Computed values

Q: What does PBE give for NaZn4As3 in R-3m?
A: The total spin moment is 0.00 μB per formula unit.

Task: estimate the r2SCAN+rVV10 result for La2TiWS6 in P21/m (remark: the magnetic order is undecided).
Answer: net moment 0.83 μB/formula unit

Q: What does r2SCAN+D3 give for SrGa2Se4 (strontium selenogallate) in Cccm?
A: The total magnetic moment is 0.00 μB/formula unit.

Q: What does vdW-DF-C09 give for La2FeScO6 in P4/mmm (remark: another spin order may be lower)?
A: The net magnetic moment is 2.44 μB per formula unit.

Q: What does HSE06 give for LaBiO2Se in I41/amd?
A: The net moment is 0.00 μB/formula unit.

Task: estimate the PW91 result for FeS (iron(II) sulfide) in F-43m (remark: another spin order may be lower).
Answer: total spin moment 0.52 μB/formula unit

Task: estimate the r²SCAN result for TaCoNi2 in Amm2.
Answer: total magnetic moment 0.00 μB per formula unit

Q: What does r²SCAN give for MgNb2N3 in P6322?
A: The net moment is 0.00 μB/formula unit.

Q: What does r²SCAN give for V5Se2S2 in C2/m?
A: The total spin moment is 0.00 μB per formula unit.

Task: estimate the PBEsol result for TiP2 (titanium diphosphide) in Pnma.
Answer: magnetic moment 0.00 μB per formula unit

Q: What does r2SCAN+U give for Li4Ni3Co(PO4)4 in Pm?
A: The net magnetic moment is 1.00 μB/formula unit.

Task: estimate the r2SCAN+D4 result for Si2S in P63/mmc.
Answer: total spin moment 0.00 μB per formula unit

Task: estimate the r²SCAN result for CoO2 (cobalt dioxide) in P42/mnm.
Answer: magnetic moment 1.00 μB/formula unit

Q: What does r2SCAN+U give for MnHfO3 in R3c?
A: The net moment is 0.00 μB/formula unit.

Task: estimate the r2SCAN+rVV10 result for Ba3Ag4Bi4 in Immm.
Answer: magnetic moment 0.00 μB per formula unit

Task: estimate the r²SCAN result for Co7Pt in Fmm2.
Answer: total spin moment 13.18 μB/formula unit

Q: What does HSEsol give for MnFeB8 in P2/m (remark: another spin order may be lower)?
A: The magnetic moment is 0.67 μB per formula unit.

Task: estimate the PBE result for Na3GdBr6 in R3 (remark: another spin order may be lower).
Answer: magnetic moment 7.0 μB/formula unit

Task: estimate the r2SCAN+U result for Sr3NiO5 in Immm (remark: the magnetic order is undecided).
Answer: total spin moment per formula unit 0.00 μB

Task: estimate the r²SCAN result for CoGa35N36 in P3m1.
Answer: net moment per formula unit 0.00 μB

Q: What does r²SCAN give for Sc4Ti3WN8 in Pmmn?
A: The magnetic moment per formula unit is 0.00 μB.

Q: What does r2SCAN+rVV10 give for ZrW2N4 in Pnnm?
A: The magnetic moment per formula unit is 0.00 μB.

Task: estimate the WC result for CoAg in R-3m (remark: another spin order may be lower).
Answer: total magnetic moment 1.79 μB per formula unit

Task: estimate the LAK result for HfFe4Co in F-43m.
Answer: net magnetic moment 11.14 μB/formula unit